Within r2SCAN, NdIrSi3 [I4mm] is found to have a unit cell volume (10 atoms) of 177.0 Å³.
orthorhombic Pd3Au [Cmmm, #65] was studied in HSE06 (remark: doubtful: it relaxed to a cell whose proportions differ from the given one's by over 8%), where its unit cell volume (Z = 2) equals 124.7 Å³.
Within r2SCAN+rVV10, alpha-cobalt(II) iodide (remark: not the ground state) is found to have a cell volume V of 92.27 Å³, a number of formula units Z of 1 and a volume per atom of 30.76 Å³.
Within SCC-DFTB (tight binding), hcp silver [P6_3/mmc, #194] is found to have a volume of the unit cell of 38.54 Å³ and a number of atoms in the cell of 2.
orthorhombic Sb4N6O [Pnnm, #58] was studied in PBEsol, where its unit cell volume (Z = 2) equals 469.9 Å³.
Within HSE06, AlBN2 [R-3m] is found to have a cell volume (hexagonal axes, Z = 3) of 111.7 Å³.
rhombohedral SnCaF6 [R-3, #148] was studied in r2SCAN+rVV10, where its conventional cell volume (hexagonal axes) equals 359.0 Å³, its number of atoms in the cell equals 24 and its volume per atom equals 14.96 Å³.
Within Stillinger-Weber (force field), trigonal Zn5CdTe6 [P3m1, #156] is found to have a unit cell volume of 351.1 Å³ and a number of atoms in the cell of 12.
monoclinic AlInHg2Br4 [Cm, #8] was studied in r2SCAN, where its unit cell volume (16 atoms) equals 554.8 Å³.
rhombohedral Hf3S5Se [R3, #146] was studied in r2SCAN+D3(BJ), where its cell volume (hexagonal axes, Z = 3) equals 618.1 Å³ and its volume per atom equals 22.89 Å³.
rhombohedral SnZn3La4 [R-3m, #166] was studied in r2SCAN, where its unit cell volume (hexagonal axes, 24 atoms) equals 668.2 Å³ and its volume per atom equals 27.84 Å³.
rhombohedral potassium germanium iodide (KGeI3) [R3m, #160] was studied in PET-OMat-S (machine-learned potential), where its cell volume (hexagonal axes) equals 693.0 Å³ and its number of atoms in the cell equals 15.
Within r2SCAN+rVV10, orthorhombic Tl2Te4Br [Cmmm, #65] is found to have a cell volume V of 474.0 Å³, a number of formula units Z of 2 and a volume per atom of 33.86 Å³.
Ga4S3Te3 [Immm] was studied in MACE-MPA-0 (machine-learned potential) (remark: doubtful: it relaxed to a cell whose proportions differ from the given one's by over 8%), where its conventional cell volume equals 465.0 Å³ and its number of formula units Z equals 2.
Within PBEsol+D3, tetragonal SnGa2Te [I-42d, #122] is found to have a cell volume (16 atoms) of 463.0 Å³.
Within PBEsol, α-CsSnI3 [Pm-3m] is found to have a cell volume of 233.6 Å³ and a number of atoms in the cell of 5.
monoclinic FeAsO [P2_1/c, #14] was studied in r2SCAN, where its cell volume V (12 atoms) equals 158.5 Å³ and its volume per atom equals 13.21 Å³.
ZnTiWO6 [Cm] was studied in PET-OMat-S+D3(BJ) (machine-learned potential), where its unit-cell volume (Z = 2) equals 215.9 Å³.
Within r2SCAN, wulfenite (lead molybdate) [I4_1/a, #88] is found to have a unit cell volume (Z = 4) of 359.5 Å³.
monoclinic Mg3SrSiN4 [Cm, #8] was studied in MS-PBEl, where its unit-cell volume (Z = 2) equals 231.1 Å³.
cubic Pd6Ca2B [Fm-3m, #225] was studied in r2SCAN, where its cell volume V equals 572.4 Å³ and its number of formula units Z equals 4.
ilmenite-type manganese metagermanate [R-3, #148] was studied in rigid-ion Morse (force field), where its conventional cell volume (hexagonal axes, 30 atoms) equals 316.0 Å³.
tetragonal strontium metatantalate (SrTa2O6) [P4/mmm, #123] was studied in optB88-vdW, where its unit-cell volume equals 125.0 Å³ and its number of formula units Z equals 1.
Within revPBE, tetragonal SnCuBaSe4 [I4mm, #107] is found to have a unit-cell volume (14 atoms) of 425.7 Å³.
Within r2SCAN, Be6B2S [Immm] is found to have a volume of the unit cell (18 atoms) of 163.3 Å³.
Within PET-OMat-S+D3(BJ) (machine-learned potential), cubic AlNaCs2Cl6 [Fm-3m, #225] is found to have a unit-cell volume of 1082 Å³ and a number of atoms in the cell of 40.
BaMg2SbBi [Cm] was studied in r2SCAN, where its unit cell volume (10 atoms) equals 333.4 Å³.
cubic SrTiO3 [Pm-3m] was studied in PBE+SOC, where its unit cell volume equals 61.08 Å³, its number of atoms in the cell equals 5 and its volume per atom equals 12.22 Å³.
Within vdW-DF-cx, cubic perovskite cesium calcium chloride is found to have a volume of the conventional unit cell of 154.7 Å³ and a number of atoms in the cell of 5.
Within PET-OMat-S (machine-learned potential), monoclinic Ti6CN3 [P2_1/m, #11] is found to have a cell volume (Z = 2) of 225.2 Å³.
Within r2SCAN, tetragonal Y4ON3 [I4/mmm, #139] is found to have a volume of the unit cell of 230.4 Å³ and a number of formula units Z of 2.
rhombohedral silver chromium diselenide (AgCrSe2) [R3m, #160] was studied in PBEsol, where its unit cell volume (hexagonal axes) equals 242.9 Å³ and its number of atoms in the cell equals 12.